Simulation summary

* As2TeS2 (space group R-3m): r2SCAN+rVV10 volumetric mass density 4.96 g/cm³, formation energy with respect to competing phases 177 meV atom⁻¹, crystal binding energy relative to isolated atoms 2.91 eV/atom
* Tl (space group Fm-3m): DFT-r2SCAN volumetric mass density 11.4 g/cm³; vs experiment: Tl (α, hexagonal, P63/mmc): density 11.85 g/cm³ (293 K)
* Hg2PbI6 (space group C2/c): r2SCAN+rVV10 volumetric mass density 6.11 g/cm³, formation energy with respect to competing phases 27 meV atom⁻¹, crystal binding energy relative to isolated atoms 1.92 eV/atom
* Fe0.7P0.25Cr0.05 metallic glass: DFT-r2SCAN (remark: a learned potential made the glass) gravimetric density 6.909 g/cm³, average coordination number Z 12.01, average distance between bonded atoms 2.564 Å, E_form -0.141 eV/atom
* V2PbO7 (space group Pa-3): DFT-r2SCAN volumetric mass density 3.88 g/cm³, formation energy with respect to competing phases 77 meV atom⁻¹, crystal binding energy relative to isolated atoms 5.20 eV/atom
* a-Se0.43Ge0.34Te0.23: r2SCAN+rVV10 (remark: a learned potential made the glass) specific mass 4.70 g/cm³
* amorphous Zn67Sn33 oxide: r2SCAN+rVV10 (remark: a learned potential made the glass) specific mass 6.11 g/cm³
* AlW3V4 (space group Pmmm): DFT-r2SCAN volumetric mass density 11.3 g/cm³